Computed values

Compound  Space group  Method  Result
orthorhombic C₇H₇BrSe  Pna2₁  r2SCAN+rVV10  E_f 0.0 eV atom⁻¹
trigonal CNSn₂Ti₄  P3̄m1  r²SCAN  B_0 143 GPa